At the DFT-PBEsol level, HfNbMn2 (Fm-3m) shows a magnetic moment of 0.39 μB per formula unit. According to DFT-PBE, RuRhCo2 (P4/mmm) (remark: another spin order may be lower) has a magnetic moment of 2.56 μB per formula unit. At the PBE+D3 level, D03 Mn3Si (remark: in its own antiferromagnetic order) shows a magnetic moment of 0.00 μB per formula unit. At the DFT (r2SCAN) level, Sc2Rh3In (P4/mmm) shows a magnetic moment of 0.00 μB per formula unit. According to DFT (r2SCAN), TlBH4 (Cmcm) has a magnetic moment of 0.00 μB per formula unit. At the DFT (r2SCAN) level, SrCaZn2 (Pmc21) shows a magnetic moment of 0.00 μB per formula unit. At the DFT-PBEsol level, NaGaP (C2/m) shows a magnetic moment of 0.00 μB per formula unit. According to Hartree-Fock, LiFeHf2O6 (R3) (remark: another spin order may be lower) has a magnetic moment of 5.0 μB per formula unit.